First-principles data

Within MACE-MPA-0 (machine-learned potential), Cd1 Mg2 Pb1 [Pmm2] is found to have a formation energy from the elements of -0.05 eV atom⁻¹.